Simulation summary

r2SCAN+U run on tetragonal VMg2F6 (P42/mnm), 300 K finished: lattice thermal conductivity within one 100 nm grain (a) = 9.4 W/(m K), lattice thermal conductivity within one 100 nm grain (b) = 9.4 W/(m K), lattice thermal conductivity within one 100 nm grain (c) = 12 W/(m K)
DFT-r2SCAN run on monoclinic lithium orthotantalate (C2/m), 300 K finished: lattice thermal conductivity within one 100 nm grain (a) = 2.4 W/(m K), lattice thermal conductivity within one 100 nm grain (b) = 9.4 W/(m K), lattice thermal conductivity within one 100 nm grain (c) = 3.2 W/(m K)
DFT-r2SCAN run on KFe2Se3 (Cmcm), at 300 K finished: lattice thermal conductivity within one 100 nm grain (a) = 0.24 W/(m K), lattice thermal conductivity within one 100 nm grain (b) = 0.16 W/(m K), lattice thermal conductivity within one 100 nm grain (c) = 1.2 W/(m K)
DFT-r2SCAN run on monoclinic Ga2Cu2TeS3 (C2), 600 K finished: lattice thermal conductivity within one 100 nm grain (a) = 2.1 W/(m K), lattice thermal conductivity within one 100 nm grain (b) = 1.8 W/(m K), lattice thermal conductivity within one 100 nm grain (c) = 2.0 W/(m K)
DFT-r2SCAN run on orthorhombic FeAg2GeSe4 (Pmn21), 300 K finished: lattice thermal conductivity within one 100 nm grain (a) = 0.77 W/(m K), lattice thermal conductivity within one 100 nm grain (b) = 0.49 W/(m K), lattice thermal conductivity within one 100 nm grain (c) = 0.67 W/(m K)
r2SCAN+rVV10 run on monoclinic SnN2H4F2 (C2/m), 300 K finished: lattice thermal conductivity within one 100 nm grain (a) = 3.4 W/(m K), lattice thermal conductivity within one 100 nm grain (c) = 2.4 W/(m K)
DFT-r2SCAN run on rhombohedral Cu3K3As2 (R-3m), 300 K finished: lattice thermal conductivity within one 100 nm grain (a) = 0.61 W/(m K), lattice thermal conductivity within one 100 nm grain (b) = 0.61 W/(m K), lattice thermal conductivity within one 100 nm grain (c) = 0.52 W/(m K)
r2SCAN+rVV10 run on rhombohedral ScSbSe3 (R3m), 300 K finished: lattice thermal conductivity within one 100 nm grain (a) = 2.8 W/(m K), lattice thermal conductivity within one 100 nm grain (b) = 2.8 W/(m K), lattice thermal conductivity within one 100 nm grain (c) = 0.54 W/(m K)
r2SCAN+U run on tetragonal chromium niobate (I41md), 600 K finished: lattice thermal conductivity within one 100 nm grain (a) = 3.5 W/(m K), lattice thermal conductivity within one 100 nm grain (b) = 3.5 W/(m K), lattice thermal conductivity within one 100 nm grain (c) = 4.4 W/(m K)
r2SCAN+U run on triclinic CrSO4F (P-1), 600 K finished: lattice thermal conductivity within one 100 nm grain (a) = 2.5 W/(m K), lattice thermal conductivity within one 100 nm grain (b) = 2.0 W/(m K), lattice thermal conductivity within one 100 nm grain (c) = 2.4 W/(m K)
r2SCAN+rVV10 run on monoclinic CrCuBaTe3 (P21/m), 600 K finished: lattice thermal conductivity within one 100 nm grain (a) = 0.53 W/(m K), lattice thermal conductivity within one 100 nm grain (b) = 1.2 W/(m K), lattice thermal conductivity within one 100 nm grain (c) = 0.55 W/(m K)
DFT-r2SCAN run on hexagonal CrPt3O8 (P63mc), 600 K finished: lattice thermal conductivity within one 100 nm grain (a) = 11 W/(m K), lattice thermal conductivity within one 100 nm grain (b) = 11 W/(m K), lattice thermal conductivity within one 100 nm grain (c) = 5.1 W/(m K)
r2SCAN+U run on tetragonal CrCaF4 (I4/mcm), 300 K finished: lattice thermal conductivity within one 100 nm grain (a) = 3.5 W/(m K), lattice thermal conductivity within one 100 nm grain (b) = 3.5 W/(m K), lattice thermal conductivity within one 100 nm grain (c) = 3.9 W/(m K)
DFT-r2SCAN run on trigonal NbBaSbO6 (P-31c), 600 K finished: lattice thermal conductivity within one 100 nm grain (a) = 2.2 W/(m K), lattice thermal conductivity within one 100 nm grain (b) = 2.2 W/(m K), lattice thermal conductivity within one 100 nm grain (c) = 1.1 W/(m K)
r2SCAN+rVV10 run on tetragonal ordered SrTe0.2Se0.8 (I4/m), 600 K finished: lattice thermal conductivity within one 100 nm grain (a) = 2.6 W/(m K), lattice thermal conductivity within one 100 nm grain (b) = 2.6 W/(m K), lattice thermal conductivity within one 100 nm grain (c) = 2.9 W/(m K)
DFT-r2SCAN run on rhombohedral RhHoSr3O6 (R-3c), 300 K finished: lattice thermal conductivity within one 100 nm grain (a) = 3.0 W/(m K), lattice thermal conductivity within one 100 nm grain (b) = 3.0 W/(m K), lattice thermal conductivity within one 100 nm grain (c) = 5.4 W/(m K)
DFT-r2SCAN run on rhombohedral zinc cyanamide (R-3m), 300 K finished: lattice thermal conductivity within one 100 nm grain (a) = 3.2 W/(m K), lattice thermal conductivity within one 100 nm grain (b) = 3.2 W/(m K), lattice thermal conductivity within one 100 nm grain (c) = 5.2 W/(m K)
DFT-r2SCAN run on orthorhombic AlCuLa2S5 (Cmc21), 300 K finished: lattice thermal conductivity within one 100 nm grain (a) = 2.3 W/(m K), lattice thermal conductivity within one 100 nm grain (b) = 0.78 W/(m K), lattice thermal conductivity within one 100 nm grain (c) = 1.1 W/(m K)
r2SCAN+rVV10 run on rhombohedral GaGeS (R-3m), 600 K finished: lattice thermal conductivity within one 100 nm grain (a) = 6.9 W/(m K), lattice thermal conductivity within one 100 nm grain (b) = 6.9 W/(m K), lattice thermal conductivity within one 100 nm grain (c) = 0.61 W/(m K)
r2SCAN+U run on trigonal cobalt antimonate (P-31m), 600 K finished: lattice thermal conductivity within one 100 nm grain (a) = 4.6 W/(m K), lattice thermal conductivity within one 100 nm grain (b) = 4.6 W/(m K), lattice thermal conductivity within one 100 nm grain (c) = 3.5 W/(m K)
r2SCAN+rVV10 run on LaBi3S6 (P21/m), at 600 K finished: lattice thermal conductivity within one 100 nm grain (a) = 0.59 W/(m K), lattice thermal conductivity within one 100 nm grain (b) = 1.2 W/(m K), lattice thermal conductivity within one 100 nm grain (c) = 0.51 W/(m K)
r2SCAN+rVV10 run on Ga5As3Se3 (Pmm2), at 600 K finished: lattice thermal conductivity within one 100 nm grain (a) = 4.5 W/(m K), lattice thermal conductivity within one 100 nm grain (b) = 1.9 W/(m K), lattice thermal conductivity within one 100 nm grain (c) = 2.5 W/(m K)
DFT-r2SCAN run on monoclinic aluminum sulfide (Cc), 600 K finished: lattice thermal conductivity within one 100 nm grain (a) = 4.1 W/(m K), lattice thermal conductivity within one 100 nm grain (b) = 3.2 W/(m K), lattice thermal conductivity within one 100 nm grain (c) = 4.3 W/(m K)
r2SCAN+U run on LaCrTeO6 (P-31c), at 300 K finished: lattice thermal conductivity within one 100 nm grain (a) = 6.2 W/(m K), lattice thermal conductivity within one 100 nm grain (b) = 6.2 W/(m K), lattice thermal conductivity within one 100 nm grain (c) = 4.4 W/(m K)
DFT-r2SCAN run on tetragonal strontium metatantalate (P4/mmm), 300 K finished: lattice thermal conductivity within one 100 nm grain (a) = 7.8 W/(m K), lattice thermal conductivity within one 100 nm grain (b) = 7.8 W/(m K), lattice thermal conductivity within one 100 nm grain (c) = 5.1 W/(m K)
DFT-r2SCAN run on orthorhombic GaAg2SbS4 (Pmn21), 300 K finished: lattice thermal conductivity within one 100 nm grain (a) = 0.87 W/(m K), lattice thermal conductivity within one 100 nm grain (b) = 0.47 W/(m K), lattice thermal conductivity within one 100 nm grain (c) = 0.68 W/(m K)
r2SCAN+U run on monoclinic CuCrP2O8 (P21/m), 300 K finished: lattice thermal conductivity within one 100 nm grain (a) = 5.0 W/(m K), lattice thermal conductivity within one 100 nm grain (b) = 5.6 W/(m K), lattice thermal conductivity within one 100 nm grain (c) = 4.8 W/(m K)
DFT-r2SCAN run on trigonal Bi2Ca4O9 (P-3c1), 600 K finished: lattice thermal conductivity within one 100 nm grain (a) = 2.4 W/(m K), lattice thermal conductivity within one 100 nm grain (b) = 2.4 W/(m K), lattice thermal conductivity within one 100 nm grain (c) = 1.9 W/(m K)
DFT-r2SCAN run on tetragonal BiInNi2Hf2 (I-42d), 600 K finished: lattice thermal conductivity within one 100 nm grain (a) = 4.4 W/(m K), lattice thermal conductivity within one 100 nm grain (b) = 4.4 W/(m K), lattice thermal conductivity within one 100 nm grain (c) = 3.9 W/(m K)
DFT-r2SCAN run on monoclinic ReBa2LiN4 (P21/m), 600 K finished: lattice thermal conductivity within one 100 nm grain (a) = 1.1 W/(m K), lattice thermal conductivity within one 100 nm grain (b) = 1.8 W/(m K), lattice thermal conductivity within one 100 nm grain (c) = 1.1 W/(m K)
r2SCAN+rVV10 run on trigonal Sn2Bi2Te5 (P-3m1), 300 K finished: lattice thermal conductivity within one 100 nm grain (a) = 1.6 W/(m K), lattice thermal conductivity within one 100 nm grain (b) = 1.6 W/(m K), lattice thermal conductivity within one 100 nm grain (c) = 0.53 W/(m K)
r2SCAN+rVV10 run on tetragonal Al2SeS2 (I41md), 300 K finished: lattice thermal conductivity within one 100 nm grain (a) = 2.8 W/(m K), lattice thermal conductivity within one 100 nm grain (b) = 2.8 W/(m K), lattice thermal conductivity within one 100 nm grain (c) = 2.4 W/(m K)